## HfSiC₂ (P6₃mc, no. 186)
r2SCAN meta-GGA results
unit cell volume: 105.0 Å³
number of formula units Z: 2

## Ga3B2Bi5 (I-4m2)
HSE06 hybrid DFT results
unit cell volume: 541.7 Å³
number of formula units Z: 2

## LaCs₂IO₆ (Fm-3m, no. 225)
HSE06 hybrid DFT results
unit cell volume (40 atoms): 656.8 Å³

## trigonal Se (P3221)
DFT-LDA results
unit cell volume (3 atoms): 68.47 Å³

## CdCa₂TeO₆ (R3, no. 146)
r2SCAN+D3(BJ)-ATM results
unit cell volume (hexagonal axes, Z = 3): 392.2 Å³

## GaTe2O4F3 (Pc)
HSE06+D3 results
unit cell volume (Z = 2): 318.6 Å³

## trigonal BaSi₂ (P-3m1, no. 164)
r2SCAN meta-GGA results
unit cell volume: 76.54 Å³
number of formula units Z: 1

## ZrW₃S₄Te₄ (P3m1, no. 156)
PBE+D3(BJ) results
unit cell volume (12 atoms): 254.9 Å³